{"formula": "RhCo3Ni2Pt6", "sg": "I4/mmm", "xc": "HSE06", "remark": "doubtful", "volume of the unit cell [Å³]": 335.5, "number of atoms in the cell": 24}
{"formula": "tetragonal OsGa₂", "sg": "I4/mmm", "xc": "r2SCAN", "volume of the unit cell (Z = 2) [Å³]": 84.42}
{"formula": "rhombohedral Ga₄AlAs₃Sb₂", "sg": "R3m", "xc": "HSE06", "volume of the unit cell (hexagonal axes) [Å³]": 758.4, "number of formula units Z": 3}
{"formula": "monoclinic Al₃B₅As₈", "sg": "Pm", "xc": "PBE", "volume of the unit cell [Å³]": 277.3, "number of atoms in the cell": 16, "volume per atom [Å³]": 17.33}
{"formula": "SmCo2Ge2", "sg": "I4/mmm", "xc": "PBE", "volume of the unit cell [Å³]": 163.2, "number of atoms in the cell": 10}
{"formula": "trigonal YScAlN₃", "sg": "P3m1", "xc": "PBE", "volume of the unit cell [Å³]": 69.34, "number of atoms in the cell": 6}
{"formula": "monoclinic WMo₃N₄", "sg": "P2/m", "xc": "PET-OMat-S (machine-learned potential)", "volume of the unit cell (8 atoms) [Å³]": 80.62}
{"formula": "tetragonal Co₂ZrSi₂", "sg": "I4/mmm", "xc": "r2SCAN", "volume of the unit cell [Å³]": 133.6, "number of formula units Z": 2, "volume per atom [Å³]": 13.36}
{"formula": "rhombohedral BVSi₂", "sg": "R3m", "xc": "PBE", "volume of the unit cell (hexagonal axes) [Å³]": 150.5, "number of formula units Z": 3}
{"formula": "monoclinic Ca₂Pd₂Ru₂SiGe₃", "sg": "C2", "xc": "PBEsol", "volume of the unit cell [Å³]": 349.9, "number of formula units Z": 2}
{"formula": "hexagonal tungsten diarsenide", "sg": "P6₃/mmc", "xc": "PBEsol+SOC", "volume of the unit cell [Å³]": 113.7, "number of formula units Z": 2}
{"formula": "V2AuC", "sg": "R-3m", "xc": "r2SCAN", "volume of the unit cell (hexagonal axes, 12 atoms) [Å³]": 148.9}
{"formula": "Mg2Sn2STe3", "sg": "P4mm", "xc": "r2SCAN", "volume of the unit cell [Å³]": 223.5, "number of formula units Z": 1}
{"formula": "monoclinic Sc₃Ga₄AlAs₈", "sg": "Pm", "xc": "PET-OMat-S (machine-learned potential)", "volume of the unit cell [Å³]": 412.7, "number of atoms in the cell": 16}
{"formula": "Co2Al4O9", "sg": "C2/m", "xc": "r2SCAN", "volume of the unit cell [Å³]": 559.2, "number of atoms in the cell": 60, "volume per atom [Å³]": 9.320}
{"formula": "orthorhombic lead disulfide", "sg": "Pnnm", "xc": "r2SCAN+rVV10", "volume of the unit cell [Å³]": 165.1, "number of atoms in the cell": 6}
{"formula": "rhombohedral Nb₅Al₂C₂N", "sg": "R3̄m", "xc": "PET-OMat-S (machine-learned potential)", "volume of the unit cell (hexagonal axes, Z = 3) [Å³]": 421.1}
{"formula": "orthorhombic In₅BiSe₄", "sg": "Immm", "xc": "PBEsol", "volume of the unit cell (Z = 2) [Å³]": 513.4}
{"formula": "monoclinic TiNbSi₂", "sg": "C2/m", "xc": "PET-MAD-S 1.6 (machine-learned potential)", "volume of the unit cell (8 atoms) [Å³]": 121.7}
{"formula": "monoclinic Zn₂Sn₂SbP₃", "sg": "C2", "xc": "r2SCANh", "volume of the unit cell [Å³]": 391.8, "number of formula units Z": 2}
{"formula": "triclinic Ca₂Zr₇O₁₆", "sg": "P1̄", "xc": "r2SCAN", "volume of the unit cell (Z = 1) [Å³]": 312.8}
{"formula": "orthorhombic YAlGe", "sg": "Cmcm", "xc": "r2SCAN", "volume of the unit cell [Å³]": 243.2, "number of formula units Z": 4}
{"formula": "cubic Cr₂Ni", "sg": "Fd3̄m", "xc": "AM05", "volume of the unit cell (24 atoms) [Å³]": 269.7}
{"formula": "rhombohedral Sc₂SbS", "sg": "R3̄m", "xc": "PBEsol", "volume of the unit cell (hexagonal axes) [Å³]": 245.3, "number of formula units Z": 3, "volume per atom [Å³]": 20.44}